crystal  space group  functional  remark  result
Ru₂P  #225  PET-OMat-S (machine-learned potential)  -  conventional cell volume (Z = 4) 170.2 Å³; volume per atom 14.18 Å³
Hg5S2Te3  Imm2  r²SCAN  doubtful: two programs disagree under PBEsol  conventional cell volume 626.9 Å³; number of formula units Z 2; volume per atom 31.34 Å³